Computed values

Sn$_4$Cu$_3$SrO$_{12}$ in Im-3, #204 by r2SCAN+U → magnetic moment 3.0 μB/formula unit
FeGaLa$_2$O$_6$ in R-3, #148 by optB86b-vdW (remark: not the ground state) → total magnetic moment per formula unit 5.01 μB
Mg$_2$Ca$_3$As$_2$Te$_2$ in P-3m1, #164 by r2SCAN+rVV10 → total magnetic moment per formula unit 0.00 μB
V$_2$Rb$_2$Br$_3$Cl$_3$ in Pm, #6 by DFT-HSE06 (remark: not the ground state) → net moment per formula unit 6.0 μB
mercuric bromoiodide in Cmc2$_1$, #36 by HSE06+D3 → net magnetisation 0.00 μB per formula unit
Dy3CuGeS7 in P63 by DFT-r2SCAN (remark: 4f moments left out) → net magnetic moment 0.00 μB per formula unit
FeCo3 in P-6m2 by DFT-r2SCAN → total magnetic moment 7.83 μB/formula unit
Ni$_4$PdSr in P-6m2, #187 by HSE12s (remark: doubtful: the run may have ended in a false, metastable or unconverged electronic or spin state; another spin order may be lower) → total magnetic moment 3.95 μB per formula unit
Be$_2$Sr in P6/mmm, #191 by DFT-PBE → magnetic moment 0.00 μB/formula unit
YCaSi$_4$ in P6/mmm, #191 by DFT-r2SCAN → total magnetization per formula unit 0.00 μB
IrNi$_3$ in Cmmm, #65 by DFT-r2SCAN → net magnetisation 2.5 μB per formula unit
Mo$_3$Ru$_2$Au$_3$O$_{15}$ in P3, #143 by DFT-r2SCAN → net magnetic moment 0.00 μB/formula unit
FePt in Pm-3m, #221 by DFT (LDA) (remark: not the ground state) → total spin moment 3.30 μB/formula unit
Ni$_4$CoFe$_3$ in P4/mmm, #123 by SCAN → total magnetic moment per formula unit 12.92 μB
SnCoGe in P4/nmm, #129 by DFT-r2SCAN → total magnetic moment 0.00 μB/formula unit
Mg3Be2Te5 in Cmc21 by r2SCAN+rVV10 → total spin moment 0.00 μB per formula unit
L12 FeCu3 in Pm-3m by r2SCAN+SOC (remark: not the ground state) → net moment 2.98 μB/formula unit
Li7W5O16 in P1 by r2SCAN+U → total spin moment per formula unit 0.00 μB
Na2CoSn2O6 in Fdd2 by PBE+U (remark: another spin order may be lower) → total magnetic moment 3.00 μB/formula unit
YTe3 in Cmcm by r2SCAN+D4 → net moment 0.00 μB/formula unit
VTi$_2$CrO$_8$ in Cmmm, #65 by DFT-r2SCAN → magnetic moment 0.00 μB per formula unit
AuAgBa$_2$P$_2$ in P-6m2, #187 by r2SCAN+rVV10 → magnetic moment per formula unit 0.00 μB
LiBH4 in Ama2 by DFT-PBE → magnetic moment 0.00 μB/formula unit
AlCuNiCo in P4mm, #99 by vdW-DF-cx (remark: another spin order may be lower) → net magnetic moment 1.65 μB/formula unit
samarium monoaluminate in Imma, #74 by DFT-r2SCAN (remark: 4f moments left out) → total magnetic moment 0.00 μB/formula unit
Ni$_3$Co$_3$Ru in R3m, #160 by DFT-r2SCAN (remark: another spin order may be lower) → net magnetisation 8.45 μB per formula unit
Y2CuBr in R-3m by DFT-r2SCAN → magnetic moment per formula unit 0.00 μB
ZnCa$_3$N$_4$ in P4/mmm, #123 by DFT-r2SCAN → total spin moment 0.00 μB per formula unit
CsNaAgF6 in P4/nmm by DFT-r2SCAN (remark: the magnetic order is undecided) → total magnetic moment per formula unit 0.00 μB
AlPtCe in Imm2, #44 by DFT-r2SCAN (remark: the magnetic order is undecided) → magnetic moment 0.84 μB per formula unit
BaNi2F6 in P4/m by r2SCAN+U → net moment per formula unit 0.00 μB
Ti4Au4N3 in P-6m2 by DFT-r2SCAN → total magnetic moment per formula unit 0.00 μB